When NiAs-type NbS in P63/mmc (under biaxial strain of -3% in the (10-10) plane) is calculated with LAK, the computed E_gap is 0.00 eV.
We ran HSE06 on KCd(CO3)2 in C2/c and found that its computed E_gap is 0.00 eV.
When Zr6PdIn intermetallic in I4/mmm is calculated with HSE06, the computed E_gap is 0.00 eV.
Experiment gives In (phase not stated) a band gap of 0 eV (a metal, no gap). We ran sX-LDA on hcp In in P63/mmc (started as Cmcm) and found that its computed E_gap is 0.00 eV.
We ran HSE06 on ordered CdS0.25Te0.75 in R3m and found that its computed E_gap is 1.06 eV.
We ran r2SCAN on Y2NbRu5Si2 in P4/mbm and found that its computed E_gap is 0.00 eV.
We ran r2SCAN on LiAlSeS in Cc and found that its computed E_gap is 3.67 eV.
We ran M08-HX on magnesium cadmium oxide (MgCd2O3) in P-3m1 (under biaxial strain of +1.5% in the (0001) plane) and found that its computed E_gap is 5.21 eV.
When ordered SnS0.2Se0.6Te0.2 in I4mm is calculated with HSE06, the computed E_gap is 0.20 eV.
When Cs4B9Se9 in P-1 is calculated with r2SCAN+rVV10, the computed E_gap is 2.75 eV.
When BiAlSe in P21/m is calculated with HSE06, the computed E_gap is 0.90 eV.
When silver bismuth uranium sulfide (Ag2Bi2US6) in C2/m is calculated with HSE06, the computed E_gap is 1.78 eV.
We ran r2SCAN on KNaThIn2Pb3 in Pmm2 and found that its computed E_gap is 0.00 eV.
When yttrium ruthenium oxide (Y3RuO6) in R-3 is calculated with HSE06, the computed E_gap is 2.17 eV.
In experiments on Bi4O3(BO3)2 (P21/c), the band gap is 3.02 eV. We ran r2SCAN0 on Bi4O3(BO3)2 in P21/c and found that its computed E_gap is 5.08 eV.
We ran r2SCAN+rVV10 on ordered Cs1.5Li0.5US3 in C2/m and found that its computed E_gap is 0.00 eV.